formula & symmetry & method & mean distance d$_{avg}$ of the 6 nearest atoms from the In site [Å] \\
\hline
ScAg2InS4 & P2/m & r²SCAN & 2.625 \\